Computed values

compound, symmetry, system, method, remark, result
Li4CuNCl2, Immm, -, DFT-r2SCAN, -, lowest Γ-point phonon frequency excluding acoustic modes (imaginary reported as negative) 103.8 1/cm
Hf2TiTe6, P-3m1, -, r2SCAN+D3(BJ), -, lowest Γ-point phonon frequency excluding acoustic modes (imaginary reported as negative) 18.35 1/cm
monoclinic Li4Pb2S5O, Cm, -, SevenNet-0 (machine-learned potential), -, lowest Γ-point phonon frequency excluding acoustic modes (imaginary reported as negative) 29.39 1/cm
hexagonal CuAg, P-6m2, in the unit cell of PdAg, DFT-r2SCAN, -, lowest Γ-point phonon frequency excluding acoustic modes (imaginary reported as negative) 64.42 1/cm; ρph(300 K) in the ab plane 6.816 μΩ cm; ρph(300 K) along c 7.594 μΩ cm; dimensionless electron–phonon coupling λel-ph 0.472; electron MFP at 300 K 11.90 nm
trigonal B3GaAs4, P3m1, -, DFT-PBEsol, -, lowest Γ-point phonon frequency excluding acoustic modes (imaginary reported as negative) 62.71 1/cm
tetragonal LaIr2GeSi, I4mm, -, DFT-PBEsol, -, lowest Γ-point phonon frequency excluding acoustic modes (imaginary reported as negative) 109.8 1/cm; ρph(300 K) in the ab plane 36.16 μΩ cm; ρph(300 K) along c 12.44 μΩ cm; dimensionless electron–phonon coupling λel-ph 0.328; electron MFP at 300 K 9.144 nm
Fe5Ga, C2/m, +1.6% uniaxial strain along [010], PET-OMat-S (machine-learned potential), -, lowest Γ-point phonon frequency excluding acoustic modes (imaginary reported as negative) 122.3 1/cm
tetragonal K2CdZrO4, I-4, -, MACE-MPA-0 (machine-learned potential), doubtful: it relaxed to a cell whose proportions differ from the given one's by over 8%, lowest Γ-point phonon frequency excluding acoustic modes (imaginary reported as negative) 75.46 1/cm
rhombohedral InGaZnO4, R3m, pressure: 2.5 GPa, DFT-PBEsol, -, lowest Γ-point phonon frequency excluding acoustic modes (imaginary reported as negative) 86.08 1/cm; direction-averaged lattice contribution to the thermal conductivity at 300 K 22.32 W m⁻¹ K⁻¹; phonon thermal conductivity κph in the plane normal to c at 300 K 25.09 W m⁻¹ K⁻¹; lattice thermal conductivity in the c direction at 300 K 16.77 W m⁻¹ K⁻¹; isotropic average of the lattice thermal conductivity tensor at 300 K in the absence of isotopic disorder 22.81 W m⁻¹ K⁻¹
monoclinic NaSr2LaTe4, P2/m, -, DFT-PBEsol, -, lowest Γ-point phonon frequency excluding acoustic modes (imaginary reported as negative) 44.46 1/cm
Ca2Nb2Ni11Pd, I4/mmm, -, SevenNet-0 (machine-learned potential), -, lowest Γ-point phonon frequency excluding acoustic modes (imaginary reported as negative) 77.07 1/cm
trigonal TiVCSi, P-3m1, -, PET-OMAD-S (machine-learned potential), -, lowest Γ-point phonon frequency excluding acoustic modes (imaginary reported as negative) 128.5 1/cm
trigonal HfRuCl6, P-31m, -, rev-vdW-DF2, -, lowest Γ-point phonon frequency excluding acoustic modes (imaginary reported as negative) 47.76 1/cm
cubic K6OTe2, Fm-3m, -, DFT-r2SCAN, -, lowest Γ-point phonon frequency excluding acoustic modes (imaginary reported as negative) 39.24 1/cm; ε∞ (isotropic average) 3.785; direction-averaged n(0) 1.946; signed birefringence (nε − nω) 0.000
orthorhombic AlTaO4, Cmmm, -, DFT-PBEsol, -, lowest Γ-point phonon frequency excluding acoustic modes (imaginary reported as negative) 108.1 1/cm
Ca2STe, P4/mmm, -, SG4, -, lowest Γ-point phonon frequency excluding acoustic modes (imaginary reported as negative) 66.11 1/cm